Simulation summary

PBEsol predicts that MoBr3 (space group Pmmn, #59) (remark: in its own antiferromagnetic order) has a net moment per formula unit of 0.00 μB.
vdW-DF-cx gives NbSe2Cl2 (space group P-1, #2) a net moment per formula unit of 0.00 μB.
r2SCAN predicts that Tc2Nb4O17 (space group P321, #150) has a net moment per formula unit of 0.00 μB.
HSE06 gives Ru2PbBaO6 (space group P42/mcm, #132) (remark: another spin order may be lower) a net moment per formula unit of 4.00 μB.
r2SCAN+rVV10 gives Cd2MgPI3 (space group Pm, #6) a net moment per formula unit of 0.00 μB.
PBE gives KCsIBr (space group C2/m, #12) a net moment per formula unit of 0.00 μB.
HSE06 predicts that VZrSnS6 (space group P3m1, #156) (remark: another spin order may be lower) has a net moment per formula unit of 1.00 μB.
r2SCAN predicts that ScMnZnS4 (space group Imma, #74) has a net moment per formula unit of 4.00 μB.
BEEF-vdW predicts that CuPtCo (space group C2/m, #12) (remark: another spin order may be lower) has a net moment per formula unit of 1.91 μB.
r2SCAN+U predicts that RaMnP2O8 (space group C2/m, #12) has a net moment per formula unit of 0.00 μB.
vdW-DF2 gives Ni2Co3Ru (space group P3m1, #156) (remark: another spin order may be lower) a net moment per formula unit of 5.56 μB.
r2SCAN predicts that Al4LaC3N (space group P-1, #2) has a net moment per formula unit of 0.00 μB.
r2SCAN+SOC predicts that CrTiNa2S4 (space group P2/m, #10) (remark: another spin order may be lower) has a net moment per formula unit of 4.00 μB.
r2SCAN gives L12 Ni3Ti (space group Pm-3m, #221) a net moment per formula unit of 0.00 μB.
r2SCAN gives InNiCoHf (space group F-43m, #216) a net moment per formula unit of 1.96 μB.
r2SCAN predicts that GaIr3SrSi (space group P-6m2, #187) has a net moment per formula unit of 0.00 μB.
GAM predicts that Ti4TaCrB4 (space group P3m1) (remark: another spin order may be lower) has a net moment per formula unit of 1.92 μB.
r2SCAN predicts that AlAcO3 (space group Pm-3m) has a net moment per formula unit of 0.00 μB.
r2SCAN gives LaFe2Ge2 (space group I4/mmm) a net moment per formula unit of 5.43 μB.
PBEsol gives CuNi (space group P4/nmm, #129) (remark: doubtful) a net moment per formula unit of 0.32 μB.
r2SCAN+U gives Fe2Na8O7 (space group P21/c, #14) a net moment per formula unit of 0.00 μB.
r2SCAN+U gives GdMnO3 (space group Pnma) a net moment per formula unit of 3.0 μB.
r2SCAN predicts that Sn3FeCa (space group I4mm, #107) has a net moment per formula unit of 1.79 μB.
r2SCAN predicts that CuAlOS (space group P21/c) has a net moment per formula unit of 0.00 μB.